When Mg₂AuGe (P4/mmm, no. 123) is calculated with r²SCAN, the free-carrier plasma frequency is 8.55 eV, the root mean square (RMS) electron velocity on the Fermi surface is 12.8 ×10⁵ m/s, the figure of merit ρ0λ is 8.86 ×10⁻¹⁶ Ω m², the lowest plasma frequency ωp is 8.53 eV, the max. plasma freq. is 8.61 eV and the ρλ product along the best axis is 8.15 ×10⁻¹⁶ Ω m².

When V7Cu (Im-3m) is calculated with MACE-MPA-0 (machine-learned potential), the formation energy per atom is 0.0 eV/atom.

When Ba₂Mg(BO₃)₂ (R3̄m, no. 166) is calculated with r²SCAN, the electron density-of-states effective mass is 2.9 m0, the Nc at 300 K is 1.3e+20 cm^-3, the spacing of the two lowest CBs is 0.01 eV, the mh* is 1.6 m0, the mdh* is 1.9 m0 and the valence-band effective DOS at 300 K is 6.5e+19 cm^-3.

We ran r2SCAN shifted to the HSE06 gap on AgRhF₄ (Cmmm, no. 65) and found that its refractive index at 589 nm for light polarized along a is 2.08, its refractive index for 589 nm light polarised parallel to the b-axis is 1.90 and its refractive index along the c axis at 589 nm is 1.88.

When LiCu2TaSe4 (P-42m) is calculated with r2SCAN+rVV10, the formation energy relative to the convex hull is 20 meV atom⁻¹, the cohesive energy of the solid is 4.38 eV/atom, the ρ_calc is 5.43 g/cc and the ΔEf with SOC is -0.750 eV/atom.

When alpha-W2C (P-3m1) is calculated with LDA, the DOS near EF (about ±0.2 eV) is 0.475 states/eV per atom and the average electron speed at the Fermi level is 6.780 10⁵ m/s.

We ran r2SCAN+SOC on HgCd₃S₂Te₂ (P3m1, no. 156) (in the HgZn₃S₂Te₂ lattice) and found that its theoretical bandgap energy is 0.0 eV.

When a (110) slab of NiS (P2₁3, no. 198) (non-spin-polarized) is calculated with PBEsol, the surface energy is 0.6 J m⁻².

When glassy ZrScHfAlOx (Zr:Sc:Hf:Al = 46:22:18:14) is calculated with r2SCAN+rVV10 (remark: a learned potential made the glass), the harmonic specific heat at 100 K is 0.165 kJ/(kg K), the harmonic specific heat at 150 K is 0.265 kJ/(kg K), the harmonic specific heat at 200 K is 0.344 kJ/(kg K), the harmonic specific heat at 250 K is 0.403 kJ/(kg K), the harmonic specific heat at 300 K is 0.446 kJ/(kg K) and the harmonic specific heat at 400 K is 0.501 kJ/(kg K).

When YScGa (Pnma, no. 62) is calculated with r²SCAN, the electric field gradient Vzz at Y is -2.56 ×10²¹ V/m², the EFG asymmetry parameter η at the Y site is 0.86, the electric field gradient Vzz at Sc is -1.40 ×10²¹ V/m², the EFG asymmetry parameter η at the Sc site is 0.52, the Sc quadrupolar coupling constant CQ (absolute value) is 7.47 MHz and the highest Sc NQR frequency is 1.56 MHz.

When electron transport in ordered Mg₀.₂Cd₀.₈O (I4/m, no. 87) is calculated with r2SCAN + SOC (remark: The undoped crystal's own electrons and holes change the coefficient by 10 μV/K or more up to 10¹⁸ per cm³ at 600 K and up to 10¹⁹ at 900 K, and the second set's often at heavier doping and lower temperature too. Those values hang on the gap, and on giving electrons and holes the same relaxation time. r2SCAN usually makes a gap too narrow. HSE06 gives these bands a gap of 1.33 eV), the highest power factor normalised by the relaxation time at 300 K is 1.7 ×10¹⁰ W/(m K² s), the highest power factor normalised by the relaxation time at 600 K is 4.8 ×10¹⁰ W/(m K² s) and the highest power factor normalised by the relaxation time at 900 K is 8.6 ×10¹⁰ W/(m K² s).

When Ba₃PtAs₄ (Immm, no. 71) is calculated with r2SCAN+rVV10, the theoretical bandgap energy is 0.0 eV.

We ran r²SCAN on Cu₅Si (Cmmm, no. 65) and found that its average Cu vibrational frequency ωav is 165 1/cm and its average Si vibrational frequency ωav is 249 1/cm.

When p-type carriers in CsCl-type BaS is calculated with r2SCAN + SOC, the thermopower at 600 K for a doping level of 1e+18 cm⁻³ is 705 μV/K, the thermopower at 600 K for a doping level of 1e+19 cm⁻³ is 507 μV/K, the thermopower at 600 K for a doping level of 1e+20 cm⁻³ is 313 μV/K and the thermopower at 600 K for a doping level of 1e+21 cm⁻³ is 148 μV/K.

When a (134̄0) slab of Tl₃PO₄ (P6₃, no. 173) is calculated with r²SCAN, the surface energy is 0.2 J m⁻².

When gold(111) [Fm3̄m]/lanthanum oxyorthosilicate (101̄) [P2₁/c], lattice match 3 is calculated with r2SCAN+rVV10 (remark: this method failed a lab check: work of separation), the work of separation is 0.738 J m⁻².

We ran r²SCAN on Cs₃AsO₄ (Pnma, no. 62) and found that its electron density-of-states effective mass is 0.45 m0, its Nc at 300 K is 7.4e+18 cm^-3, its spacing of the two lowest CBs is 0.69 eV, its mh* is 7.4 m0, its mdh* is 6.4 m0 and its valence-band effective DOS at 300 K is 4.1e+20 cm^-3.

When Ca₂SiO₄ (P2₁/m, no. 11) is calculated with r²SCAN, the Pugh ratio (K/G) is 2.57, the vl is 7.26 km/s, the speed of sound (transverse waves) is 3.67 km/s, the Debye velocity is 4.12 km/s, the Debye temperature TD is 520 K and the theoretical minimum κL is 1.5 W m-1 K-1.

We ran r²SCAN on Te_Ge or Te_Si at the Si₀.₅Ge₀.₅/Ge(001) heterointerface (1.55×10¹⁴ cm⁻²) (remark: the alloy is an ordered stand-in) and found that its relative energy when substituting for Ge in the bulk-like region of Ge (main interface site = 0) is 0.19 eV, its substitutional impurity energy in the third atomic plane of germanium, referenced to the principal interface site is 0.16 eV, its E_rel (substitutional, Ge atomic layer 2, main interface site = 0) is 0.12 eV, its energy with respect to the main interfacial site when replacing germanium in the first atomic layer of Si₀.₅Ge₀.₅ is 0.00 eV, its energy at the Ge site in the second atomic layer of Si₀.₅Ge₀.₅ relative to the main interface site is 0.02 eV and its energy at the Si site in the second atomic layer of Si₀.₅Ge₀.₅ relative to the main interface site is 0.14 eV.

We ran HSE06 on Ti3MoIr2 (Cmmm) (+0.5% biaxial strain in the (001) plane) and found that its lowest q = 0 optical phonon frequency ν_opt (minus sign if imaginary) is 116.5 1/cm.

When electron transport in BaIn₂O₄ (P2₁/c, no. 14) is calculated with r2SCAN + SOC, the thermopower at 600 K for a doping level of 1e+18 cm⁻³ is -424 μV/K, the thermopower at 600 K for a doping level of 1e+19 cm⁻³ is -232 μV/K and the thermopower at 600 K for a doping level of 1e+20 cm⁻³ is -82 μV/K.

When a neutral Pt vacancy in Pt3In5 (I4/m) (Pt-rich) is calculated with r²SCAN, the formation energy is -0.1 eV.

We ran r2SCAN + SOC on CaHfS₃ (Pnma, no. 62) and found that its intrinsic a-axis conductivity normalised by the relaxation time τ at 900 K is 0.00012 ×10¹⁸ per Ω m s, its b-axis electrical conductivity per relaxation time σ/τ of the undoped material at 900 K is 0.00014 ×10¹⁸ per Ω m s and its conductivity-to-relaxation-time ratio (undoped, c direction, 900 K) is 9.7e-05 ×10¹⁸ per Ω m s.

When Na₂TcF₆ (P3̄m1, no. 164) is calculated with r²SCAN, the electron effective mass is 19.00 m0.

When In₂GeF₄ (I4/mmm, no. 139) is calculated with rVV10, the Debye temperature ΘD from the average sound velocity is 226.0 K.

When Rb₅LiNiSi₂O₈ (C2/c, no. 15) (at a temperature of 300 K) is calculated with r2SCAN+U, the cubic anharmonic force as a percentage of the harmonic force at classical thermal displacements is 18, the four-phonon percentage of the total scattering rate of heat-carrying phonons is 21 and the 100 × κC/(κP + κC) is 42.

We ran r2SCAN+rVV10 on C₁₅H₁₆ClNO₂S (P1̄, no. 2) and found that its formation energy relative to the convex hull is 207 meV atom⁻¹, its cohesive energy of the solid is 4.82 eV/atom and its ρ_calc is 1.53 g/cc.

When a (0001) slab of Cr₄InGeC₂ (P6₃/mmc, no. 194) is calculated with r²SCAN, the E_vac − EF is 4.5 eV.

When Mo4Al (I4/m) is calculated with r²SCAN, the electric field gradient Vzz at Mo is -3.10 ×10²¹ V/m², the EFG asymmetry parameter η at the Mo site is 0.68, the Mo quadrupolar coupling constant CQ (absolute value) is 1.65 MHz, the highest Mo NQR frequency is 0.460 MHz, the electric field gradient Vzz at Al is 1.04 ×10²¹ V/m² and the EFG asymmetry parameter η at the Al site is 0.00.

When Nb₃Zr on silica is calculated with r2SCAN with HSE06 band edges (remark: a learned potential made the glass; doubtful), the p-type Schottky barrier is 5.572 eV.

We ran r²SCAN on LaSF (P4/nmm) (at 300 K) and found that its cubic anharmonic force as a percentage of the harmonic force at classical thermal displacements is 15, its four-phonon percentage of the total scattering rate of heat-carrying phonons is 5 and its 100 × κC/(κP + κC) is 3.

When a (311) slab of MoAlGe (F222, no. 22) is calculated with r²SCAN, the surface energy is 1.9 J m⁻².